1. Y₆IrSb₂ (P6̄2m, #189): r2SCAN+rVV10 ρλ along the worst axis 66.4 ×10⁻¹⁶ Ω m², spin polarisation of the current 44 %
2. Ca₄PtAu (P4/mmm, #123): r²SCAN ρλ along the worst axis 25.3 ×10⁻¹⁶ Ω m²
3. AgPtSbO₆ (P3̄1c, #163): r²SCAN ρλ along the worst axis 141 ×10⁻¹⁶ Ω m²
4. Sc2AgGa3 (Fmmm): r²SCAN ρλ along the worst axis 27.7 ×10⁻¹⁶ Ω m²
5. Sc₄NbRh₅ (P4/mmm, #123): r²SCAN ρλ along the worst axis 15.2 ×10⁻¹⁶ Ω m²
6. V2Rh6Pt (C2/m): r²SCAN ρλ along the worst axis 13.3 ×10⁻¹⁶ Ω m²
7. La₈RuZn₂ (C2/m, #12): r²SCAN ρλ along the worst axis 24.3 ×10⁻¹⁶ Ω m²
8. Y₃Pt₂Zn₄ (C2/m, #12): r²SCAN ρλ along the worst axis 18.1 ×10⁻¹⁶ Ω m²
9. Y₂SnTe (P4/mmm, #123): r2SCAN+rVV10 ρλ along the worst axis 45.0 ×10⁻¹⁶ Ω m²
10. Pd₄As (P4̄2₁c, #114): r²SCAN ρλ along the worst axis 29.8 ×10⁻¹⁶ Ω m²
11. NaTlMn₂I₈ (P3̄, #147): r2SCAN+U+rVV10 ρλ along the worst axis 309 ×10⁻¹⁶ Ω m², spin polarisation of the current 100 %
12. Rb₂Pt₂Cd (R3̄m, #166): r2SCAN+rVV10 ρλ along the worst axis 65.8 ×10⁻¹⁶ Ω m²
13. ordered Hf₀.₆Zr₀.₄ (Cmcm, #63): r²SCAN ρλ along the worst axis 21.1 ×10⁻¹⁶ Ω m²
14. PuCo₂Si₂ (I4/mmm, #139): r²SCAN ρλ along the worst axis 125 ×10⁻¹⁶ Ω m²
15. UAuSi (P6̄m2, #187): r²SCAN ρλ along the worst axis 36.1 ×10⁻¹⁶ Ω m²
16. Nb₁₂CuAl₃ (Pmmm, #47): r²SCAN ρλ along the worst axis 14.6 ×10⁻¹⁶ Ω m²